DFT results

Co1 Pd1 Sc2 (space group P4/mmm) by r2SCAN → volume dependence of the magnetic moment, ∂ln m/∂ln V 1.52, modulus of hydrostatic compression 112 GPa
film of Ag(001) on tugarinovite-structured MoO2(010) by r²SCAN+rVV10 → interface separation energy 0.81 J/m2, work of adhesion W_ad (at most 2γ_metal) 0.81 J/m2, θ_c 112 °, interface spacing 2.14 Å
bismuth scandate (space group P21/c) by r²SCAN + spin-orbit coupling → VB spin splitting 0.00 meV, spin-splitting coefficient α_VB 0.00 eV Å, conduction-band spin splitting 0.00 meV, spin-splitting strength α in the conduction band 0.00 eV Å
As1 Ga2 In2 Sb3 (space group P3m1), under biaxial strain of -1.5% in the (0001) plane by PBEsol → min. optical phonon freq. at Γ (imag. as negative) 29.05 cm⁻¹
Ag2 Au1 Sn1 (space group I-4m2) by HSE06 → calculated band gap E_g 0.00 eV
Al1 S3 Y1 (space group Pnma), hole carriers by HSE06 + spin-orbit coupling → maximum PF/τ at 300 K 6.2 ×10¹⁰ W/(m K² s), maximum PF/τ at 600 K 19 ×10¹⁰ W/(m K² s), maximum PF/τ at 900 K 32 ×10¹⁰ W/(m K² s)
C1 Fe1 Ti3 (space group Cmcm) by r2SCAN → worst-axis ρ_0λ 40.6 ×10⁻¹⁶ Ω m²
Cu1 S1 Se1 (space group P213) by r2SCAN → Im ε_inter at ħω = 3 eV 8.7, Im ε_inter at ħω = 5 eV 5.8
B6 Cr1 O18 Sc1 Sr6 (space group R-3) by r²SCAN+U shifted to the HSE06 gap → index of refraction at 589 nm for light polarized perpendicular to the c-axis 1.75, refractive index at 589 nm for light polarized along c 1.77
C16H12F3NO4S (space group P-1) by r²SCAN+rVV10 → ΔE_hull 284 meV/atom, cohesive energy (E_coh) 5.07 eV/atom, crystallographic density D_x 1.67 g/cm3
Cu2 Hg1 S2 Si1 Te2 (space group C2), sulfur antisite on the tellurium site, growth conditions giving the lowest defect formation energy by r²SCAN with HSE06 band edges → charge-state 0 formation energy (E_F at the VB maximum) 0.30 eV, charge-state -1 formation energy (E_F at the VB maximum) 1.77 eV, charge-state -2 formation energy (E_F at the VB maximum) 3.32 eV
thortveitite (Sc2Si2O7) (space group C2/m) by LDA (remark: doubtful: it includes the strain energy of another functional's geometry) → heat of formation -3.50 eV/atom
O7 Rh1 Sr3 Ti1 (space group I4mm) by HSE06 → calculated E_g (one spin channel) 0.92 eV
Hg2Cd2ZnTe5 (space group C2) by r2SCAN → crystallographic density D_x 6.52 g/cm3, E_hull (compound itself excluded from the hull) 6 meV/atom, cohesive energy (E_coh) 2.00 eV/atom
In5 Ir1 Yb1 (space group P4/mmm), (100)-oriented surface, YbIrIn2-terminated, with 3 In beneath by r2SCAN → electron work function 3.99 eV
Cu1 Ga3 (space group P4/mmm) by r2SCAN → CIELAB lightness L* 95, CIE 1976 a* coordinate 0.00, b* -1, chroma (C*_ab) 1
C5H11CuN3O3 (space group P-1) by r²SCAN+rVV10 → mean atoms-in-molecules (AIM) charge on Cu 1.15 e, mean atoms-in-molecules (AIM) charge on C 1.03 e, mean atoms-in-molecules (AIM) charge on O -1.16 e, mean atoms-in-molecules (AIM) charge on N -1.30 e, mean atoms-in-molecules (AIM) charge on H 0.10 e
Ag1 K1 Pm2 S4 (space group Cmcm) by r²SCAN+rVV10 → density of states effective mass for electrons 1.4 mₑ, CB effective density of states at 300 K 4.3e+19 cm^-3, energy separation between the two lowest conduction bands 0.00 eV, effective mass of a hole (m*_h) 0.83 mₑ, DOS effective mass m*_DOS (holes) 1.1 mₑ, valence band effective density of states N_v at 300 K 3e+19 cm^-3
Remeika phase La3Rh4Sn13 by r2SCAN → real permittivity ε′ at 633 nm 2.2, optical dielectric constant (imaginary part, 633 nm) 29
Ni1 P2 Ru1 Sr1 (space group I-4m2) by r2SCAN → ħω_p 3.95 eV, root-mean-square Fermi velocity 4.41 ×10⁵ m/s, electrical resistivity times electron MFP 14.9 ×10⁻¹⁶ Ω m², minimum plasma frequency 2.87 eV, maximum Drude plasma frequency 4.39 eV, ρ_0λ along the best axis 12.0 ×10⁻¹⁶ Ω m²
C16H16Cl2GaNO3 (space group P-1) by r²SCAN+rVV10 → VB1–VB2 splitting 0.07 eV
Ru1 Ta2 W2 (space group I4/mmm) by r2SCAN → real permittivity ε′ at 633 nm 8.2, optical dielectric constant (imaginary part, 633 nm) 30
Fe1 O8 Tc2 Tl1 (space group P-1) by r2SCAN → Curie temp. 314 K, magnetic transition temperature from mean-field theory (MFT) 628 K, Curie–Weiss θ 628 K, magnon band width 168 meV
Ga3 Pt3 Sc1 (space group R-3) by r2SCAN → electronic density of states N(E_F) with SO coupling 0.26 per eV per atom
Ba2 O9 Sr1 Ti3 (space group Cmm2) by r2SCAN (remark: signs depend on the cell's orientation) → SHG tensor component d33 -11.4 pm/V, SHG tensor component d31 -9.61 pm/V, SHG tensor component d32 -9.59 pm/V
Zr3TiN4 (space group R-3m) by r2SCAN → Drude plasma frequency in the a direction 7.0 eV, ħω_p,c 7.1 eV
actinium oxychloride (space group P4/nmm), hole carriers by HSE06 + spin-orbit coupling → Seebeck coefficient (1e+18 cm⁻³ doping, 900 K) 867 μV/K, Seebeck coefficient (1e+19 cm⁻³ doping, 900 K) 668 μV/K, Seebeck coefficient (1e+20 cm⁻³ doping, 900 K) 470 μV/K, Seebeck coefficient (1e+21 cm⁻³ doping, 900 K) 270 μV/K
ZnAs (space group Pbca), temperature: 900, bands: hse06, carriers: holes, doping: 19 by strained cells' stresses (r²SCAN) → P-wave modulus M as provided to AMSET 132 GPa
P63/mmc Zr(10-10) on C2/c GdNbO4(010) by r²SCAN+rVV10 (remark: this method failed a lab check: work of separation) → work of separation per unit area 2.14 J/m2
Cu1 Sr1 Zn1 (space group C2/m) by r2SCAN → heat of formation -0.14 eV/atom
film of Be(0001) on matlockite-structured LaOCl(001) by r²SCAN+rVV10 → interface spacing 3.10 Å
WTe2 on BiITe by HSE06 with r²SCAN's spin-orbit shift (remark: unreliable, as it has next to no gap) → calculated band gap E_g of BiITe 1.17 eV, calculated band gap E_g of WTe2 1.14 eV